According to DFT (PBEsol), AgCd5 in I4/mcm has a unit cell volume (24 atoms) of 509.7 Å³ and a volume per atom of 21.24 Å³.
According to DFT (r2SCAN), zinc-blende SiGe in F-43m has a volume of the conventional unit cell of 170.4 Å³ and a number of atoms in the cell of 8.
According to SevenNet-0 (machine-learned potential), cubic perovskite sodium niobate has a unit cell volume (Z = 1) of 64.43 Å³.
According to AM05, InSnSb2 in Cmmm has a conventional cell volume (Z = 2) of 224.1 Å³.
At the MACE-MPA-0 (machine-learned potential) level, NiV2Se4 in P-1 shows a unit cell volume (Z = 1) of 123.6 Å³.
According to hybrid DFT (HSE06), In6TeS12 in R-3 (remark: doubtful: it relaxed to a cell whose proportions differ from the given one's by over 8%) has a volume of the unit cell (hexagonal axes, Z = 3) of 1422 Å³.
At the GFN1-xTB (tight binding) level, Sn7Ge in I-42m (remark: doubtful) shows a unit cell volume of 343.0 Å³, a number of formula units Z of 2 and a volume per atom of 21.44 Å³.
At the SevenNet-0 (machine-learned potential) level, HfSnCO in R3m shows a unit cell volume (hexagonal axes) of 212.6 Å³ and a number of formula units Z of 3.
At the sX-LDA level, InSnSb in F-43m shows a unit-cell volume of 358.6 Å³, a number of atoms in the cell of 12 and a volume per atom of 29.89 Å³.
According to DFT (r2SCAN), Mg2CdAs2 in I41/acd has a cell volume V (Z = 32) of 3899 Å³.
At the DFT (PBEsol) level, BaMoRuAs2 in I-4m2 shows a cell volume V (10 atoms) of 212.6 Å³ and a volume per atom of 21.26 Å³.
According to DFT (r2SCAN), AgTaW2 in Cmm2 has a volume of the conventional unit cell (8 atoms) of 133.7 Å³.
At the SevenNet-0 (machine-learned potential) level, Sc4Cu3AgO8 in Imm2 shows a volume of the unit cell (Z = 2) of 426.7 Å³.
According to vdW-DF3-opt1, Ti4PAsBiSb in P2/m has a unit-cell volume (8 atoms) of 150.1 Å³ and a volume per atom of 18.76 Å³.
According to DFT (PBEsol), PbSi4GeC4 in Cm has a unit-cell volume of 267.4 Å³, a number of atoms in the cell of 20 and a volume per atom of 13.37 Å³.
According to r2SCAN+SOC, Hf2TiMoN4 in P2/m has a unit cell volume of 85.86 Å³ and a number of atoms in the cell of 8.
At the DFT (r2SCAN) level, Ba5RhAu2 in Pbam shows a conventional cell volume (Z = 2) of 596.5 Å³.
According to r2SCAN+SOC, In4P3Sb in Amm2 has a cell volume V of 447.5 Å³ and a number of formula units Z of 2.
At the r2SCAN+D3(BJ) level, SiGeCl4 in Pmn21 shows a unit cell volume of 341.5 Å³ and a number of formula units Z of 2.
At the DFT (r2SCAN) level, MoB2O6 in P-1 shows a volume of the unit cell (36 atoms) of 447.8 Å³.
At the DFT (r2SCAN) level, InGa2P2Sb in Imm2 shows a conventional cell volume (12 atoms) of 296.3 Å³ and a volume per atom of 24.70 Å³.
At the DFT (r2SCAN) level, Co3BeP2 in P212121 shows a conventional cell volume (24 atoms) of 235.4 Å³.
According to revTPSS, Hf4C2AsS in P-6m2 has a cell volume V (Z = 1) of 120.7 Å³.
At the r2SCAN+U level, magnesium dichromate in C2 shows a cell volume V of 276.4 Å³ and a number of formula units Z of 2.